Simulation summary

In3Na5O4 in Pmm2 by r2SCAN meta-GGA => volume of the unit cell 213.8 Å³, number of formula units Z 1
PbLa3TbSi3O13 in P63 by r2SCAN meta-GGA => cell volume 580.4 Å³, number of atoms in the cell 42
MgIn2Se4 in Fd-3m by r2SCAN+rVV10 => unit-cell volume 1438 Å³, number of atoms in the cell 56
Mn2FeSn in F-43m by DFT (PBEsol) (remark: doubtful) => volume of the conventional unit cell (16 atoms) 207.9 Å³